vdW-DF-cx predicts that IrCoPbO6 [P-31m] has a magnetic moment per formula unit of 0.33 μB.
r²SCAN predicts that Ba3SnH2 [Cmcm] has a magnetic moment per formula unit of 0.00 μB.
GAM predicts that TiFe2Al [Fm-3m] (remark: doubtful) has a magnetic moment per formula unit of 3.66 μB.
r²SCAN gives Sr4H7 [Pm] (remark: the magnetic order is undecided) a magnetic moment per formula unit of 1.00 μB.